Simulation summary

formula  space group  system  method  Sommerfeld parameter γ [mJ/(mol K²)]
Co2CuAl2  Cm  -  PBEsol+DMFT  18.795
RuTi3Zn2  -  (101)-oriented film, ≈9-Å-thick layer, film plane {310} in the underlying cubic frame, outermost Ti exchanged for Zr  PBEsol+DMFT  9.132
Mg3RhAg2  P4/mmm  (110) surface, 11.2 Å film  PBEsol+DMFT  4.704
Co3Zn(10-10) surface  R-3m  film thickness 4.3 Å  PBEsol+DMFT  96.76
Ti2Cd  I4/mmm  on the lattice of Ti2Zn  PBEsol+DMFT  8.328
Au2TiZn  P4/mmm  -  PBEsol+DMFT  9.992
BaNiS3  P6_3/mmc  -  PBEsol+DMFT  2.860
CNTi2Zr2  Cmmm  -  PBEsol+DMFT  9.924